Calculated properties

Q: What does r2SCAN give for Cd2SnGeP4 in I-4 (temperature: 300, carriers: electrons, doping: 19)?
A: The effective polar-mode energy E_po is 37 meV and the longitudinal modulus used as AMSET input is 116 GPa.